Computed values

At the r²SCAN level, LaPdHg (P-62m, hexagonal) shows a volume of 23.8 Å³ per atom.

At the PBE level, SrAuGe3 (I4mm, tetragonal) shows a volume of 22.4 Å³ per atom.

According to r2SCAN+rVV10, UTiO5 (Pma2, orthorhombic) has a volume of 13.2 Å³ per atom.

According to r²SCAN, TiVGaN (P-3m1, trigonal) has a volume of 12.2 Å³ per atom.